Al₃CuHf₂ (Cm, no. 8) | r²SCAN | 400–700 nm absorption cross section per volume of a sphere in water in the small-particle limit: 13 μm²/μm³ | 700–1350 nm absorption cross section per volume of a sphere in water in the small-particle limit: 5.6 μm²/μm³
Al₈Cu₄YSi (I4/mmm, no. 139) | r²SCAN | 400–700 nm absorption cross section per volume of a sphere in water in the small-particle limit: 10 μm²/μm³ | 700–1350 nm absorption cross section per volume of a sphere in water in the small-particle limit: 6.8 μm²/μm³
Ni₄Ca₂GeSb₃ (P4̄m2, no. 115) | r²SCAN | 400–700 nm absorption cross section per volume of a sphere in water in the small-particle limit: 25 μm²/μm³ | 700–1350 nm absorption cross section per volume of a sphere in water in the small-particle limit: 7.3 μm²/μm³
Co₂BaB₂ (I4/mmm, no. 139) | r²SCAN | 400–700 nm absorption cross section per volume of a sphere in water in the small-particle limit: 17 μm²/μm³ | 700–1350 nm absorption cross section per volume of a sphere in water in the small-particle limit: 7.7 μm²/μm³
AlIr₄Sr₂Ge₃ (P4̄m2, no. 115) | r²SCAN | 400–700 nm absorption cross section per volume of a sphere in water in the small-particle limit: 19 μm²/μm³ | 700–1350 nm absorption cross section per volume of a sphere in water in the small-particle limit: 5.8 μm²/μm³
La5PdAg4 (P4/mmm) | r²SCAN | 400–700 nm absorption cross section per volume of a sphere in water in the small-particle limit: 25 μm²/μm³ | 700–1350 nm absorption cross section per volume of a sphere in water in the small-particle limit: 8.6 μm²/μm³
Mo3Se4 (R-3) | r²SCAN | 400–700 nm absorption cross section per volume of a sphere in water in the small-particle limit: 8.6 μm²/μm³ | 700–1350 nm absorption cross section per volume of a sphere in water in the small-particle limit: 4.5 μm²/μm³
Pt₅Ca₂Ge₃ (Ibam, no. 72) | r²SCAN | 400–700 nm absorption cross section per volume of a sphere in water in the small-particle limit: 21 μm²/μm³ | 700–1350 nm absorption cross section per volume of a sphere in water in the small-particle limit: 6.1 μm²/μm³
Nb₉HfBa₄O₁₈ (P4/mmm, no. 123) | r²SCAN | 400–700 nm absorption cross section per volume of a sphere in water in the small-particle limit: 17 μm²/μm³ | 700–1350 nm absorption cross section per volume of a sphere in water in the small-particle limit: 7.3 μm²/μm³
Zr₅Hf₃N₈ (R3̄m, no. 166) | r²SCAN | 400–700 nm absorption cross section per volume of a sphere in water in the small-particle limit: 69 μm²/μm³ | 700–1350 nm absorption cross section per volume of a sphere in water in the small-particle limit: 0.68 μm²/μm³
Co₂FeTi (P4/mmm, no. 123) | r²SCAN | 400–700 nm absorption cross section per volume of a sphere in water in the small-particle limit: 8.4 μm²/μm³ | 700–1350 nm absorption cross section per volume of a sphere in water in the small-particle limit: 4.0 μm²/μm³
Ni₄MgLa₂As₃ (P4̄m2, no. 115) | r²SCAN | 400–700 nm absorption cross section per volume of a sphere in water in the small-particle limit: 18 μm²/μm³ | 700–1350 nm absorption cross section per volume of a sphere in water in the small-particle limit: 7.8 μm²/μm³